Calculated properties

Task: estimate the r2SCAN result for Rb2PdH6 (Fm-3m) (+1.6% uniaxial strain along [110], other dimensions held).
Answer: static dielectric constant ε0 5.5

Task: estimate the r2SCAN result for Ba4Hf3TiO12 (Amm2).
Answer: static dielectric constant ε0 34.6

Task: estimate the PBEsol result for hexagonal Al5C3N (P63mc, No. 186) (+2% biaxial strain in (0001), no Poisson relaxation).
Answer: static dielectric constant ε0 16.6

Q: What does r²SCAN+U and HSE06 give for clinopyroxene SrCoGe2O6?
A: The static dielectric constant ε0 is 9.5.

Q: What does r2SCAN give for Zn2Sc3InO8 (R-3m) (on the lattice of Zn2Al3InO8)?
A: The static dielectric constant ε0 is 10.9.

Q: What does r²SCAN and r²SCAN+rVV10 give for Sn2SeS3 (Cm)?
A: The static dielectric constant ε0 is 13.9.

Task: estimate the r2SCAN result for orthorhombic lithium sodium tetraborate (Fdd2, No. 43).
Answer: static dielectric constant ε0 6.0

Q: What does r2SCAN give for tetragonal NiPd3S4 (P42/m, No. 84)?
A: The static dielectric constant ε0 is 20.7.